Calculated properties

trigonal In2CuGeO5 (P3m1, #156) by PBEsol+DMFT -> electronic heat capacity coefficient γ 5.670 mJ/(mol K²)
rhombohedral HfMo2C2 (R-3m, #166) by PBEsol+DMFT -> electronic heat capacity coefficient γ 7.240 mJ/(mol K²)